r²SCAN+rVV10 gives SrBi2Se4 (space group Cmcm) a mean Bader basin volume (Sr) of 20.1 Å³, a mean Bader basin volume (Bi) of 23.4 Å³ and a mean Bader basin volume (Se) of 34.5 Å³.

r²SCAN predicts that PtAlGe (space group F-43m) has a mean Bader basin volume (Pt) of 28.6 Å³, a mean Bader basin volume (Al) of 6.5 Å³ and a mean Bader basin volume (Ge) of 16.9 Å³.

r²SCAN predicts that NiHf3S6 (space group R-3) has a mean Bader basin volume (Ni) of 11.0 Å³, a mean Bader basin volume (Hf) of 12.3 Å³ and a mean Bader basin volume (S) of 24.2 Å³.

r²SCAN gives BaCa2MgZn4 (space group R-3m) a mean Bader basin volume (Ba) of 33.4 Å³, a mean Bader basin volume (Ca) of 15.7 Å³, a mean Bader basin volume (Mg) of 10.6 Å³ and a mean Bader basin volume (Zn) of 34.5 Å³.

r²SCAN predicts that Cu₂O(PO₄) (space group Pnnm) has a mean Bader basin volume (Cu) of 9.3 Å³, a mean Bader basin volume (P) of 2.8 Å³ and a mean Bader basin volume (O) of 13.9 Å³.

r²SCAN predicts that Lu (space group R-3m) has a mean Bader basin volume (Lu) of 28.9 Å³.

r²SCAN predicts that ScZnGa₅ (space group P4/mmm) has a mean Bader basin volume (Sc) of 11.6 Å³, a mean Bader basin volume (Zn) of 14.2 Å³ and a mean Bader basin volume (Ga) of 19.5 Å³.

r²SCAN predicts that Sr2IrPdGa4 (space group Amm2) has a mean Bader basin volume (Sr) of 19.7 Å³, a mean Bader basin volume (Ir) of 26.2 Å³, a mean Bader basin volume (Pd) of 23.3 Å³ and a mean Bader basin volume (Ga) of 21.0 Å³.

r²SCAN+rVV10 gives C₃H₈N₂O₆Zn (space group P2₁2₁2₁) a mean Bader basin volume (N) of 13.7 Å³, a mean Bader basin volume (H) of 4.2 Å³, a mean Bader basin volume (Zn) of 8.7 Å³, a mean Bader basin volume (C) of 6.4 Å³ and a mean Bader basin volume (O) of 15.8 Å³.

r²SCAN+rVV10 gives K₂NpPuSe₄ (space group P2/m) a mean Bader basin volume (K) of 21.5 Å³, a mean Bader basin volume (Np) of 22.3 Å³, a mean Bader basin volume (Pu) of 22.0 Å³ and a mean Bader basin volume (Se) of 38.5 Å³.

r²SCAN+rVV10 predicts that C₁₂H₁₂IN₃O (space group P-1) has a mean Bader basin volume (C) of 9.8 Å³, a mean Bader basin volume (H) of 5.9 Å³, a mean Bader basin volume (O) of 18.5 Å³, a mean Bader basin volume (N) of 13.2 Å³ and a mean Bader basin volume (I) of 44.6 Å³.

r²SCAN predicts that Ba₂Mg₄Zn₃In (space group P-4m2) has a mean Bader basin volume (Ba) of 30.5 Å³, a mean Bader basin volume (Mg) of 11.2 Å³, a mean Bader basin volume (Zn) of 41.0 Å³ and a mean Bader basin volume (In) of 43.4 Å³.

r²SCAN+rVV10 gives C22H32CdN12O10 (space group P-1) a mean Bader basin volume (Cd) of 14.4 Å³, a mean Bader basin volume (C) of 8.5 Å³, a mean Bader basin volume (O) of 17.3 Å³, a mean Bader basin volume (N) of 13.1 Å³ and a mean Bader basin volume (H) of 4.5 Å³.

r²SCAN gives CaZn₂AlSi (space group I-4m2) a mean Bader basin volume (Ca) of 13.9 Å³, a mean Bader basin volume (Zn) of 20.4 Å³, a mean Bader basin volume (Al) of 12.7 Å³ and a mean Bader basin volume (Si) of 23.2 Å³.

r²SCAN predicts that BaPd2SnSb (space group P4/nmm) has a mean Bader basin volume (Ba) of 25.9 Å³, a mean Bader basin volume (Pd) of 22.8 Å³, a mean Bader basin volume (Sn) of 24.1 Å³ and a mean Bader basin volume (Sb) of 26.3 Å³.

r²SCAN predicts that Tb₄Si₃S₁₂ (space group P2₁/c) has a mean Bader basin volume (Tb) of 16.5 Å³, a mean Bader basin volume (Si) of 5.3 Å³ and a mean Bader basin volume (S) of 29.6 Å³.

r²SCAN predicts that Sc₆Fe₂Al (space group Immm) has a mean Bader basin volume (Sc) of 15.0 Å³, a mean Bader basin volume (Fe) of 27.8 Å³ and a mean Bader basin volume (Al) of 37.6 Å³.

r²SCAN+rVV10 predicts that La₄RuTe₃ (space group P2/c) has a mean Bader basin volume (La) of 24.4 Å³, a mean Bader basin volume (Ru) of 34.4 Å³ and a mean Bader basin volume (Te) of 43.6 Å³.

r²SCAN predicts that Bi2ZnO4 (space group C2/m) has a mean Bader basin volume (Bi) of 20.8 Å³, a mean Bader basin volume (Zn) of 9.4 Å³ and a mean Bader basin volume (O) of 13.6 Å³.

r²SCAN predicts that ScHf₂Co (space group Pnma) has a mean Bader basin volume (Sc) of 12.4 Å³, a mean Bader basin volume (Hf) of 21.6 Å³ and a mean Bader basin volume (Co) of 22.7 Å³.

r²SCAN+rVV10 predicts that C₁₅H₁₆AlN₃O (space group P-1) has a mean Bader basin volume (N) of 11.8 Å³, a mean Bader basin volume (H) of 7.0 Å³, a mean Bader basin volume (Al) of 4.1 Å³, a mean Bader basin volume (C) of 10.6 Å³ and a mean Bader basin volume (O) of 14.2 Å³.

r²SCAN gives CaCr2Al10 (space group P4/nmm) a mean Bader basin volume (Ca) of 13.6 Å³, a mean Bader basin volume (Cr) of 17.6 Å³ and a mean Bader basin volume (Al) of 16.7 Å³.

r²SCAN predicts that Tl₂Ca₃O₆ (space group Pbam) has a mean Bader basin volume (Tl) of 16.1 Å³, a mean Bader basin volume (Ca) of 11.8 Å³ and a mean Bader basin volume (O) of 14.6 Å³.

r²SCAN gives HgCdZnF6 (space group P-31c) a mean Bader basin volume (Hg) of 18.5 Å³, a mean Bader basin volume (Cd) of 14.7 Å³, a mean Bader basin volume (Zn) of 8.5 Å³ and a mean Bader basin volume (F) of 14.0 Å³.